Computed values

LaSc4Pd5 (P4/mmm, No. 123) by r2SCAN => compression modulus 109 GPa
MnInTiTe3 (P21/m) by r2SCAN+rVV10 => formation energy relative to the convex hull 68 meV/atom, atomization energy per atom 3.65 eV per atom, density 6.11 g/cm3, E_form (SOC) -0.554 eV per atom